Simulation summary

- AlIn2Ga2As5 [Cm]: HSE06 mean electron effective mass 0.06 m_e
- Mg30CrTiO32 [P4/mmm, no. 123]: r2SCAN+U mean electron effective mass 26.00 m_e